Simulation summary

1. Hf₂AlC₃ (P3̄m1): DFT (PBEsol) unit-cell volume (Z = 1) 68.82 Å³, volume per atom 11.47 Å³